Computed values

When Ta₂Ni₃S₈ (space group Pbam) is calculated with DFT-r2SCAN, the shear elastic modulus is 31.1 GPa, the E-modulus is 73.0 GPa, the Poisson's ratio (μ) is 0.17, the volumetric mass density is 5.37 g/cm3, the B is 31.7 GPa and the universal anisotropy is 1.6.
We ran r²SCAN+U on SrEuNiO₂Br₂ (space group I4mm) and found that its shear elastic modulus is 29.0 GPa, its E-modulus is 69.7 GPa, its Poisson's ratio (μ) is 0.20, its volumetric mass density is 5.92 g/cm3, its B is 22.4 GPa and its universal anisotropy is 4.3.
We ran DFT-r2SCAN on CaPdSn3 (space group I4mm) (no spin) and found that its shear elastic modulus is 14.1 GPa and its E-modulus is 39.3 GPa.
We ran r²SCAN+rVV10 on NiSc₇Br₁₂ (space group R-3) and found that its shear elastic modulus is 22.0 GPa, its E-modulus is 53.7 GPa, its Poisson's ratio (μ) is 0.22, its volumetric mass density is 4.28 g/cm3, its B is 32.0 GPa and its universal anisotropy is 0.10.
We ran r²SCAN+U on Ti₆VO₁₂ (space group P1) and found that its shear elastic modulus is 85 GPa and its E-modulus is 224 GPa.
When Mg₂IrP (space group Amm2) is calculated with DFT-r2SCAN, the shear elastic modulus is 31.6 GPa, the E-modulus is 84.8 GPa, the Poisson's ratio (μ) is 0.34, the volumetric mass density is 6.51 g/cm3, the B is 87.9 GPa and the universal anisotropy is 1.2.
When η-carbide Mo₄Co₂C is calculated with DFT-r2SCAN, the shear elastic modulus is 135 GPa and the E-modulus is 350 GPa.
When silver neptunyl(V) selenite (space group P-1) is calculated with DFT-r2SCAN, the shear elastic modulus is 26.0 GPa, the E-modulus is 68.2 GPa, the Poisson's ratio (μ) is 0.31, the volumetric mass density is 7.04 g/cm3, the B is 58.6 GPa and the universal anisotropy is 1.8.